{"compound": "tetragonal barium magnesium germanide (BaMg₂Ge₂)", "space_group": "No. 139", "method": "r2SCAN", "constant-volume heat capacity at 50 K [J/(mol K)]": 41.0, "constant-volume heat capacity at 100 K [J/(mol K)]": 83.0, "constant-volume heat capacity at 200 K [J/(mol K)]": 111.0, "constant-volume heat capacity at 298 K [J/(mol K)]": 118.0, "constant-volume heat capacity at 600 K [J/(mol K)]": 123.0, "constant-volume heat capacity at 1000 K [J/(mol K)]": 124.0}